DFT results

Task: estimate the vdW-DF3-opt1 result for BaSrCuGa [R3m, #160].
Answer: volume 33.2 Å³ per atom

Task: estimate the r2SCAN result for Ba3CaSb2O9 [C2/c, #15].
Answer: electron density of states mass 0.46 m_e, effective density of conduction states at 300 K 7.9e+18 per cm³, distance to the next conduction band 0.59 eV, hole mass 6.9 m_e, hole density of states mass 6.5 m_e and effective density of valence states at 300 K 4.2e+20 per cm³

Q: What does r2SCAN give for Ba9In3N2 [P-3m1]?
A: The electrons per atom (filled shells, N 2p) is 4.7 and the band centre from the Fermi level (filled shells, N 2p) is -1.95 eV.

Q: What does r2SCAN give for SrCa6Zn2 [C2/m, #12]?
A: The mean Bader charge (Sr) is 1.11 e, the mean Bader charge (Ca) is 0.82 e and the mean Bader charge (Zn) is -3.01 e.

Q: What does SevenNet-0 (machine-learned potential) give for MgPb5 [P-62m]?
A: The lowest optical phonon at the zone centre (negative if imaginary) is 22.66 cm⁻¹.

Task: estimate the r2SCAN shifted to the HSE06 gap result for Li2Ti2CoRhSi2 [P-4m2, #115].
Answer: refractive index at long wavelengths 4.12, electronic permittivity 16.9, refractive index at 589 nm 5.64, birefringence at long wavelengths 0.034, birefringence at 589 nm 0.074 and onset of direct absorption at 1 per μm 2.09 eV

Task: estimate the LDA (VWN) result for Cs2Hg3Pb2S8 [P-1, #2].
Answer: mean electron mass 0.40 electron masses

Q: What does r2SCAN give for Sc3In3Al2N8 [P2/m, #10] (-3% [010] uniaxial strain)?
A: The lowest optical phonon at the zone centre (negative if imaginary) is -26.57 cm⁻¹, the mean electronic relative permittivity is 7.492 and the long-wavelength refractive index (mean over directions) is 2.737.